formula  space group  functional  result
Ti2TaIr3  No. 51  DFT-r2SCAN  total magnetic moment 0.00 μB/formula unit
NaAgZr2N2S2  No. 6  r²SCANh  total spin moment per formula unit 0.00 μB
Ca3La3CoBi2  No. 189  DFT-r2SCAN  magnetic moment per formula unit 1.00 μB
LiMo3Se3  No. 54  DFT-r2SCAN  total magnetic moment per formula unit 0.00 μB